Task: estimate the r²SCAN+rVV10 result for TaTe₃ (space group P2₁/m, no. 11).
Answer: energy above hull 58 meV/atom, cohesive energy 4.25 eV/atom, states at Fermi level 0.26 per eV per atom, unenhanced Sommerfeld coefficient 2.48 mJ/(mol K²), density 8.28 g/cm³ and formation energy with spin-orbit coupling -0.285 eV/atom

Task: estimate the r²SCAN+rVV10 result for CsYbGeTe₃ (space group Cmcm, no. 63).
Answer: energy above hull 42 meV/atom, cohesive energy 3.45 eV/atom, states at Fermi level 0.79 per eV per atom, unenhanced Sommerfeld coefficient 11.22 mJ/(mol K²), density 5.60 g/cm³ and formation energy with spin-orbit coupling -1.014 eV/atom

Task: estimate the DFT (r2SCAN) result for C15 CePt₂.
Answer: energy above hull 0.0 meV/atom, cohesive energy 6.24 eV/atom, states at Fermi level 0.45 per eV per atom, unenhanced Sommerfeld coefficient 3.15 mJ/(mol K²), density 15.07 g/cm³ and formation energy with spin-orbit coupling -1.110 eV/atom

Task: estimate the DFT (r2SCAN) result for Nd3Au6Sn5 (space group Pmmn) (remark: 4f levels left out).
Answer: energy above hull 6 meV/atom, states at Fermi level 0.35 per eV per atom, unenhanced Sommerfeld coefficient 11.5 mJ/(mol K²), density 11.36 g/cm³ and formation energy with spin-orbit coupling -0.651 eV/atom

Q: What does DFT (r2SCAN) give for Sr₂MgZn₃Al₄ (space group P4̄m2, no. 115)?
A: The energy above hull is 50 meV/atom, the cohesive energy is 2.65 eV/atom, the states at Fermi level is 0.42 per eV per atom, the unenhanced Sommerfeld coefficient is 9.9 mJ/(mol K²) and the density is 3.87 g/cm³.

Q: What does r²SCAN+rVV10 give for CeGdSbI₂ (space group P3m1, no. 156)?
A: The energy above hull is 2 meV/atom, the cohesive energy is 4.37 eV/atom, the states at Fermi level is 0.45 per eV per atom, the unenhanced Sommerfeld coefficient is 5.35 mJ/(mol K²), the density is 6.08 g/cm³ and the formation energy with spin-orbit coupling is -1.493 eV/atom.

Q: What does DFT (r2SCAN) give for CuAu6Zn2 (space group C2/m)?
A: The energy above hull is 11 meV/atom, the cohesive energy is 3.17 eV/atom, the states at Fermi level is 0.24 per eV per atom, the unenhanced Sommerfeld coefficient is 5.04 mJ/(mol K²), the density is 15.74 g/cm³ and the formation energy with spin-orbit coupling is -0.137 eV/atom.

Task: estimate the r²SCAN+U+rVV10 result for AgMn₂Br₆ (space group P3̄1m, no. 162).
Answer: energy above hull 35 meV/atom, states at Fermi level 0.48 per eV per atom, unenhanced Sommerfeld coefficient 10.08 mJ/(mol K²) and density 4.93 g/cm³

Task: estimate the DFT (r2SCAN) result for La₂ScIn (space group I4/mmm, no. 139).
Answer: energy above hull 79 meV/atom, cohesive energy 3.88 eV/atom, states at Fermi level 0.98 per eV per atom, unenhanced Sommerfeld coefficient 9.20 mJ/(mol K²) and density 6.15 g/cm³

Q: What does DFT (r2SCAN) give for ThPu₄H₁₀ (space group I4/mmm, no. 139)?
A: The energy above hull is 0.0 meV/atom, the cohesive energy is 3.44 eV/atom, the states at Fermi level is 0.10 per eV per atom, the unenhanced Sommerfeld coefficient is 3.8 mJ/(mol K²), the density is 10.48 g/cm³ and the formation energy with spin-orbit coupling is -0.613 eV/atom.

Task: estimate the DFT (r2SCAN) result for Mg2WRh3 (space group P4/mmm).
Answer: energy above hull 90 meV/atom, cohesive energy 4.97 eV/atom, states at Fermi level 0.62 per eV per atom, unenhanced Sommerfeld coefficient 8.70 mJ/(mol K²), density 10.2 g/cm³ and formation energy with spin-orbit coupling -0.348 eV/atom

Q: What does DFT (r2SCAN) give for Zr₈O₃N (space group C2/m, no. 12)?
A: The energy above hull is 56 meV/atom, the cohesive energy is 6.68 eV/atom, the states at Fermi level is 0.27 per eV per atom, the unenhanced Sommerfeld coefficient is 7.7 mJ/(mol K²) and the density is 6.77 g/cm³.

Task: estimate the r²SCAN+rVV10 result for RbHgTe (space group Imm2).
Answer: energy above hull 43 meV/atom, cohesive energy 2.07 eV/atom, states at Fermi level 0.02 per eV per atom, unenhanced Sommerfeld coefficient 0.15 mJ/(mol K²), density 6.58 g/cm³ and formation energy with spin-orbit coupling -0.717 eV/atom

Q: What does DFT (r2SCAN) give for Ti4MnFe3 (space group P4/mmm)?
A: The energy above hull is 8 meV/atom, the cohesive energy is 4.69 eV/atom, the states at Fermi level is 0.34 per eV per atom, the unenhanced Sommerfeld coefficient is 6.40 mJ/(mol K²) and the density is 6.69 g/cm³.

Task: estimate the DFT (r2SCAN) result for NiRhCuSn (space group F4̄3m, no. 216).
Answer: energy above hull 52 meV/atom, cohesive energy 4.51 eV/atom, states at Fermi level 0.60 per eV per atom, unenhanced Sommerfeld coefficient 5.72 mJ/(mol K²), density 10.28 g/cm³ and formation energy with spin-orbit coupling -0.197 eV/atom

Task: estimate the DFT (r2SCAN) result for CaIrN (space group P42/mmc).
Answer: energy above hull 0.0 meV/atom, cohesive energy 5.42 eV/atom, states at Fermi level 0.29 per eV per atom, unenhanced Sommerfeld coefficient 2.07 mJ/(mol K²), density 8.23 g/cm³ and formation energy with spin-orbit coupling -0.749 eV/atom